Calculated properties

compound & space group & functional & result \\
\hline
TiMoCo6 & P4/mmm & GGA-PBEsol & volume of the conventional unit cell (Z = 1) 88.24 Å³ \\
Au$_{3}$Pb$_{7}$Pt$_{7}$Sn$_{3}$Y$_{3}$Zr$_{7}$ & R3m, #160 & r²SCAN+rVV10 & volume of the conventional unit cell (hexagonal axes, Z = 3) 2071 Å³ \\